{"formula": "Mg5MnSe6", "sg": "C2/m", "xc": "r²SCAN", "energy above hull [meV/atom]": 20, "cohesive energy [eV/atom]": 3.61, "density [g/cm³]": 4.40}
{"formula": "Mg₃TaPd₄(110) surface", "sg": "#123", "case": "10.3 Å film", "xc": "HSE06", "work function [eV]": 4.03}